First-principles data

When Y₃MgRu₂ in P4/mmm, tetragonal is calculated with r2SCAN, the imaginary part of the interband dielectric function at 0.5 eV is 75, the imaginary part of the interband dielectric function at 0.75 eV is 30, the imaginary part of the interband dielectric function at 1 eV is 26, the imaginary part of the interband dielectric function at 1.25 eV is 20, the imaginary part of the interband dielectric function at 1.5 eV is 17 and the imaginary part of the interband dielectric function at 2 eV is 15.
We ran HSE06 on FeNi9Cu2 in P4/mmm and found that its computed bandgap energy is 0.00 eV.
When hexagonal GaS is calculated with r²SCAN+rVV10, the relative change in cell parameter a (%) for a relative volume change of 1% is 0.12 and the Δc/c0 in percent at a ΔV/V0 of 1% is 0.76.
We ran r2SCAN on Ca₂IrPd₃Ga₄ in P4̄m2, tetragonal and found that its spectral width of the hyperbolic regime is 0.00 eV and its ⟨ε2^inter⟩ (800–2500 nm) is 50.
We ran DD-r²SCANH with spin-orbit coupling on BaZr(AsO₄)₂ in C2/m, monoclinic and found that its computed bandgap energy is 7.77 eV.
When NiAs-type IrSn in P6₃/mmc, hexagonal is calculated with optB88-vdW, the lowest zone-center optical phonon frequency (negative if imaginary) is 93.74 cm⁻¹.
We ran PBEsol on In4AlP4Sb in Imm2 (at 2 GPa) (remark: doubtful) and found that its k (589 nm) is 0.542.
We ran r2SCAN on B2 MnZn in Pm3̄m, cubic and found that its nearest-neighbour Mn–Zn distance is 2.64 Å.